1. Sr2MgBiSb (Cmc21), electrons: HSE06 + SOC maximum power factor per unit relaxation time (PF/τ) for Seebeck magnitudes ≥ 100 μV/K at 300 K 3.6 ×10¹⁰ W/(m K² s), maximum power factor per unit relaxation time (PF/τ) for Seebeck magnitudes ≥ 100 μV/K at 600 K 9.8 ×10¹⁰ W/(m K² s), maximum power factor per unit relaxation time (PF/τ) for Seebeck magnitudes ≥ 100 μV/K at 900 K 20 ×10¹⁰ W/(m K² s)
2. potassium uranium oxide K2UO4 (I4/mmm, no. 139), electron transport: r2SCAN + SOC (remark: The undoped crystal's own electrons and holes change the coefficient by 10 μV/K or more up to 10¹⁸ per cm³ at 900 K, and the second set's often at heavier doping and lower temperature too. Those values hang on the gap, and on giving electrons and holes the same relaxation time. r2SCAN usually makes a gap too narrow. HSE06 gives these bands a gap of 3.20 eV; The electrons are so heavy that they may hop rather than move in bands, which the calculation assumes) maximum S²σ/τ at 300 K 6.3 ×10¹⁰ W/(m K² s), maximum S²σ/τ at 600 K 11 ×10¹⁰ W/(m K² s), maximum S²σ/τ at 900 K 13 ×10¹⁰ W/(m K² s)
3. LiBa2Si3 (Fddd), holes: r2SCAN + SOC (remark: The undoped crystal's own electrons and holes change the coefficient by 10 μV/K or more up to 10¹⁹ per cm³ at 300 K, up to 10²⁰ at 600 K and up to 10²¹ at 900 K, and the second set's often at heavier doping and lower temperature too. Those values, of which some even have their sign reversed, hang on the gap, and on giving electrons and holes the same relaxation time. r2SCAN usually makes a gap too narrow. HSE06 gives these bands a gap of 0.34 eV) maximum S²σ/τ at 600 K 13 ×10¹⁰ W/(m K² s), maximum S²σ/τ at 900 K 12 ×10¹⁰ W/(m K² s)
4. silver aluminum tin selenide AgAlSnSe4 (I-4, no. 82), electron transport: HSE06 + SOC maximum S²σ/τ at 300 K 4.9 ×10¹⁰ W/(m K² s), maximum S²σ/τ at 600 K 14 ×10¹⁰ W/(m K² s), maximum S²σ/τ at 900 K 20 ×10¹⁰ W/(m K² s)
5. lithium strontium rhenium oxide LiSr2ReO6 (I4/m, no. 87), hole carriers: HSE06 + SOC maximum S²σ/τ at 300 K 32 ×10¹⁰ W/(m K² s), maximum S²σ/τ at 600 K 48 ×10¹⁰ W/(m K² s), maximum S²σ/τ at 900 K 54 ×10¹⁰ W/(m K² s)
6. Li7TaO6 (R3), electrons: HSE06 + SOC maximum S²σ/τ at 300 K 25 ×10¹⁰ W/(m K² s), maximum S²σ/τ at 600 K 28 ×10¹⁰ W/(m K² s), maximum S²σ/τ at 900 K 27 ×10¹⁰ W/(m K² s)
7. SnZnCu2Se2S2 (Fmm2, no. 42), hole carriers: r2SCAN + SOC (remark: The undoped crystal's own electrons and holes change the coefficient by 10 μV/K or more up to 10¹⁸ per cm³ at 300 K, up to 10¹⁹ at 600 K and up to 10²⁰ at 900 K, and the second set's often at heavier doping and lower temperature too. Those values, of which some even have their sign reversed, hang on the gap, and on giving electrons and holes the same relaxation time. r2SCAN usually makes a gap too narrow. HSE06 gives these bands a gap of 0.82 eV) maximum S²σ/τ at 300 K 13 ×10¹⁰ W/(m K² s), maximum S²σ/τ at 600 K 44 ×10¹⁰ W/(m K² s), maximum S²σ/τ at 900 K 73 ×10¹⁰ W/(m K² s)
8. rhombohedral Sb2Se3 (R-3m), holes: HSE06 + SOC maximum S²σ/τ at 300 K 20 ×10¹⁰ W/(m K² s), maximum S²σ/τ at 600 K 45 ×10¹⁰ W/(m K² s)